[DFT (r2SCAN)] Pa3PuO8 [Pm-3m]: average volume per atom = 13.5 Å3/atom
[LAK] SrMgF4 (strontium magnesium fluoride) [P21, No. 4]: ΔE_f = -4.12 eV/atom
[DFT (r2SCAN)] CuSe (copper(II) selenide) [Cmcm, No. 63], (110)-oriented surface, top layer Cu, then 2 Cu: average surface stress (f_xx + f_yy)/2 (positive in tension) = -0.3 N/m
[hybrid DFT (HSE06)] Ba4PdSeI2 [P2/m, No. 10], neutral Se antisite on the I site (site 1 of 2), 32-atom supercell, referenced to the pure elements (remark: doubtful: it includes the strain energy of another functional's geometry): defect formation enthalpy ΔH_f = -1.11 eV
[vdW-DF2] In4(P2S6)3 [P21/c]: lattice constant a = 7.121 Å, lattice parameter b = 10.929 Å, c lattice constant = 18.993 Å, angle between the a and c axes = 107.73 degrees
[r²SCAN+SOC] HT-TiPtGe [Pnma, No. 62]: electronic DOS in a window of about ±0.4 eV centered on the Fermi energy = 0.411 states/eV per atom
[HSE06+SOC] ThNF (thorium nitride fluoride) [R-3m, No. 166], hole transport: Seebeck coefficient at room temperature and a carrier concentration of 1e+18 cm⁻³ = 638 uV/K, Seebeck coefficient at room temperature and a carrier concentration of 1e+19 cm⁻³ = 439 uV/K, Seebeck coefficient at room temperature and a carrier concentration of 1e+20 cm⁻³ = 241 uV/K, Seebeck coefficient at room temperature and a carrier concentration of 1e+21 cm⁻³ = 61 uV/K
[DD-PBE0] Ge8H26Al2N4 [P-1, No. 2]: theoretical E_gap = 6.11 eV